Simulation summary

PBEsol gives Pt3Ni5Ge2Si2 in P3m1 a unit cell volume of 154.5 Å³ and a number of formula units Z of 1.
LDA gives Zn2Ta3O8 in C2/m a conventional cell volume (26 atoms) of 300.8 Å³.